First-principles data

## Zr6AgGa in Pm-3
BLYP results
unit cell volume: 176.5 Å³
number of formula units Z: 1
volume per atom: 22.06 Å³

## NaCl-type scandium monoselenide
LDA results
unit cell volume (8 atoms): 152.5 Å³